Q: What does r2SCAN meta-GGA give for intermetallic ZrPd<sub>6</sub>Pt (P4/mmm)?
A: The unit cell volume (Z = 1) is 124.2 Å³.

Task: estimate the rev-vdW-DF2 result for Sn2SeTe (P21/m).
Answer: unit cell volume 240.4 Å³ and number of formula units Z 2

Q: What does rVV10 give for 1T-TaS<sub>2</sub>?
A: The unit cell volume is 59.77 Å³, the number of formula units Z is 1 and the volume per atom is 19.92 Å³.

Task: estimate the r2SCAN meta-GGA result for MgZnS2 (Pna21).
Answer: volume of the conventional unit cell 338.0 Å³ and number of formula units Z 4

Q: What does r2SCAN meta-GGA give for (H<sub>3</sub>O)LiSeO<sub>4</sub> (P1)?
A: The unit-cell volume is 112.4 Å³ and the number of atoms in the cell is 10.

Task: estimate the r2SCAN meta-GGA result for In<sub>4</sub>Ga<sub>4</sub>As<sub>3</sub>P<sub>5</sub> (Amm2).
Answer: volume of the unit cell 762.7 Å³, number of atoms in the cell 32 and volume per atom 23.84 Å³

Q: What does PET-MAD-S 1.6 (machine-learned potential) give for zirconium molybdenum nitride (ZrMoN<sub>2</sub>) (P-3m1)?
A: The cell volume (4 atoms) is 45.05 Å³.

Task: estimate the r2SCAN+U result for barium nickel oxide (BaNi<sub>4</sub>O<sub>8</sub>) (P-3m1).
Answer: unit cell volume (Z = 1) 171.3 Å³

Task: estimate the DFT (PBE) result for K5AgSe3 (P-62m).
Answer: unit cell volume (Z = 1) 340.5 Å³

Q: What does r2SCAN+D4 give for ZnAs2 (Pna21)?
A: The volume of the unit cell (Z = 4) is 276.4 Å³.

Task: estimate the DFT (PBE) result for iron vanadium molybdenum oxide (FeVMoO<sub>7</sub>) (P-1).
Answer: unit cell volume (20 atoms) 296.2 Å³

Q: What does PET-OMat-S (machine-learned potential) give for intermetallic Pt<sub>2</sub>AuIn (P4/mmm)?
A: The cell volume is 68.88 Å³ and the number of formula units Z is 1.

Q: What does r2SCAN+rVV10 give for Sn<sub>5</sub>GeCl<sub>12</sub> (C2/m)?
A: The unit cell volume is 1032 Å³, the number of atoms in the cell is 36 and the volume per atom is 28.67 Å³.

Q: What does DFT (PBEsol) give for indium gallium aluminum arsenide (In<sub>2</sub>GaAl<sub>2</sub>As<sub>5</sub>) (R3m)?
A: The cell volume (hexagonal axes) is 747.5 Å³, the number of formula units Z is 3 and the volume per atom is 24.92 Å³.

Task: estimate the DFT (PBEsol) result for GaAlNP (P3m1).
Answer: unit cell volume (4 atoms) 61.72 Å³

Task: estimate the MACE-MPA-0 (machine-learned potential) result for CdSbO2Cl (C2/m).
Answer: conventional cell volume 365.6 Å³ and number of atoms in the cell 20

Task: estimate the DFT (PBEsol) result for perovskite-type LaRh<sub>3</sub>B.
Answer: conventional cell volume 75.36 Å³, number of formula units Z 1 and volume per atom 15.07 Å³

Task: estimate the r2SCAN meta-GGA result for alpha-NaN<sub>3</sub>.
Answer: unit cell volume 112.0 Å³, number of formula units Z 2 and volume per atom 14.00 Å³

Q: What does r2SCAN meta-GGA give for Na3Y2US6 (C2/m)?
A: The cell volume V is 557.0 Å³, the number of formula units Z is 2 and the volume per atom is 23.21 Å³.

Task: estimate the DFT (PBE) result for Zn<sub>2</sub>SSe (P-4m2).
Answer: unit cell volume 89.73 Å³ and number of formula units Z 1

Task: estimate the WC result for intermetallic Re<sub>3</sub>Os (Pm-3n).
Answer: volume of the unit cell 117.4 Å³, number of atoms in the cell 8 and volume per atom 14.68 Å³

Task: estimate the MACE-MPA-0 (machine-learned potential) result for In (Im-3m).
Answer: conventional cell volume (2 atoms) 55.00 Å³ and volume per atom 27.50 Å³

Task: estimate the GAM result for barium scandium silver selenide (BaScAgSe<sub>3</sub>) (Cmcm).
Answer: conventional cell volume (24 atoms) 660.1 Å³

Task: estimate the DFT (PBEsol) result for arsenopyrite-type IrN<sub>2</sub>.
Answer: unit cell volume 109.2 Å³ and number of atoms in the cell 12